CaIrGa4 intermetallic in #51 / PET-MAD-S 1.6 (machine-learned potential) / cell volume 220.9 Å³ / number of atoms in the cell 12
Sr3SnBr8 in C222 / r²SCAN+rVV10 / conventional cell volume 938.6 Å³ / number of atoms in the cell 24 / volume per atom 39.11 Å³
Ge5C3 in #156 / PBEsol / volume of the unit cell 123.4 Å³ / number of formula units Z 1
vanadium zinc nitride (V3Zn2N) in #213 / r2SCAN / volume of the conventional unit cell 277.2 Å³ / number of atoms in the cell 24 / volume per atom 11.55 Å³
indium gallium selenide (InGaSe2) in #160 / r²SCAN+rVV10 / cell volume (hexagonal axes) 323.0 Å³ / number of formula units Z 3 / volume per atom 26.92 Å³
Hg3PO4Br in #198 / PBE / volume of the conventional unit cell 586.1 Å³ / number of formula units Z 4
IrSn2 intermetallic in #225 / r2SCAN / conventional cell volume 258.1 Å³ / number of formula units Z 4 / volume per atom 21.51 Å³
HfNi6Zn in P-6m2 / r2SCAN / unit cell volume 95.02 Å³ / number of atoms in the cell 8